Simulation summary

Formula, Symmetry, Theory, Remark, Birefringence (extraordinary less ordinary index), measured
rock-salt LiI, -, PBEsol, -, 0.000, -
CsK₃F₄, Pm3̄m, PBEsol, -, 0.000, -
Li₈Se₃S, Pm3̄m, PBEsol, -, 0.000, -
rhombohedral BaTiO3, R3m, PBE, doubtful, -0.146, "BaTiO3 (P4mm): size of the birefringence 0.097 (single crystal, at 450 nm)"